At the r2SCAN+rVV10 level, MnRhAsO [P4/nmm] shows a volumetric mass density of 6.02 g/cm³. According to r²SCAN, tetradymite-type Hf2PTe2 [R-3m] has a volumetric mass density of 8.27 g/cm³, an energy above the convex hull of competing phases of 1 meV per atom and a density of states at the Fermi level of 0.28 per eV per atom. According to r2SCAN+rVV10, MnGa$_2$GeN$_4$ [I-42m] has a volumetric mass density of 5.80 g/cm³, an energy above the convex hull of competing phases of 40 meV per atom and an E$_{coh}$ per atom of 4.65 eV/atom. At the r²SCAN level, Ni-Si-W metallic glass (18 at.% Si and 11 at.% W, balance Ni) (remark: a learned potential made the glass) shows a gravimetric density of 9.830 g/cm³, an average coordination number of 12.2, an average bond length of 2.512 Å and a ΔE$_f$ of -0.176 eV/atom. At the r²SCAN level, CF-type CaAl$_2$O$_4$ shows a volumetric mass density of 3.99 g/cm³, an energy above the convex hull of competing phases of 32 meV per atom and an E$_{coh}$ per atom of 6.24 eV/atom. Experiment gives CaAl2O4 (phase not stated) a density of 2.981 g/cm³ (298 K, monoclinic). At the r2SCAN+rVV10 level, amorphous tin aluminum oxide (Al/(Sn+Al) = 0.4) (remark: a learned potential made the glass) shows a specific mass of 5.59 g/cm³. According to r2SCAN+U, Ba$_2$MnReO$_6$ [Fm-3m] has a volumetric mass density of 7.42 g/cm³. According to r²SCAN, MgTi2O5 [Cmc21] has a volumetric mass density of 3.67 g/cm³, an energy above the convex hull of competing phases of 23 meV per atom and an E$_{coh}$ per atom of 6.41 eV/atom. As measured, MgTi2O5 (Cmcm) has a density of 3.58 g/cm³.